{"compound": "HfIr₂Ga", "space_group": "I4/mmm, No. 139", "method": "PET-OMat-S (machine-learned potential)", "unit-cell volume [Å³]": 126.9, "number of atoms in the cell": 8, "volume per atom [Å³]": 15.87}